chalcopyrite ZnSiSb2 (temperature: 600, bands: hse06, carriers: holes, doping: 19) was studied in perturbation theory (r²SCAN), where its optical dielectric constant (AMSET input) equals 14.2.

Within perturbation theory (r²SCAN), MgAs2Te2Se2 [R-3m] is found to have an optical dielectric constant (AMSET input) of 21.5.

Within perturbation theory (r²SCAN), Mg(OH)F [Pnma] is found to have an optical dielectric constant (AMSET input) of 2.2.

Within perturbation theory (r²SCAN), Mg3Bi2 [I-42d] (temperature: 600, bands: hse06, carriers: holes, doping: 19) is found to have an optical dielectric constant (AMSET input) of 10.8.

Within perturbation theory (r²SCAN), Ge8Se7S [P-1] is found to have an optical dielectric constant (AMSET input) of 12.4.

Ba2ZnSi2O7 [C2/c] was studied in perturbation theory (r²SCAN), where its optical dielectric constant (AMSET input) equals 3.0.

Within perturbation theory (r²SCAN), 15R-ZnS [R3m] is found to have an optical dielectric constant (AMSET input) of 5.4.

CuSeCl5 [C2] (temperature: 300, bands: hse06, carriers: electrons, doping: 19) was studied in perturbation theory (r²SCAN+U), where its optical dielectric constant (AMSET input) equals 6.0.